Crystal	Theory	Remark	Scalar pressure P [GPa]
amorphous C88H12 at 3.036 g/cm³	r2SCAN+rVV10	a learned potential made the glass; the glass is under strong stress	12.0